Calculated properties

Crystal; Space group; Functional; Result
NaBiS2; R-3m; BEEF-vdW; "cell volume (hexagonal axes, Z = 3) 294.3 Å³; volume per atom 24.53 Å³"
Mn2As3P5; P1; PET-OMat-S (machine-learned potential); "cell volume 159.5 Å³; number of atoms in the cell 10; volume per atom 15.95 Å³"
cubic CaTiO3; -; rev-vdW-DF2; "cell volume 57.45 Å³; number of atoms in the cell 5"
PbThTe; P4/nmm; r2SCAN+rVV10; cell volume (6 atoms) 182.7 Å³
Mg3SiO5; P4/nmm; SevenNet-l3i5 (machine-learned potential); "cell volume 193.7 Å³; number of atoms in the cell 18"
VOF; P41212; MACE-MPA-0 (machine-learned potential); "cell volume 138.0 Å³; number of formula units Z 4"
HfMoC2; P-4m2; GGA-PBEsol; cell volume (Z = 1) 55.57 Å³
Zn8Ge8Sb15Te; C2; HSEsol; cell volume (64 atoms) 1789 Å³
Rb4Zr6BCl18; C2/m; r2SCAN+rVV10; "cell volume (58 atoms) 1572 Å³; volume per atom 27.10 Å³"
orthorhombic TiNiSi; Pnma; GGA-PBE; "cell volume 158.6 Å³; number of formula units Z 4"
BaEu2ZnO5; Pnma; r2SCANh; "cell volume (Z = 4) 517.3 Å³; volume per atom 14.37 Å³"
Sc2GeSiO7; Cm; GGA-PBE; cell volume (22 atoms) 271.1 Å³